formula; method; H adsorption energy (RPBE) [eV]; RPBE-calculated adsorption energy E_ads for CO [eV]; RPBE ΔΔE_ads (H − CO) [eV]
(110)-oriented L10 InMg surface; RPBE; 0.32; -0.22; 0.54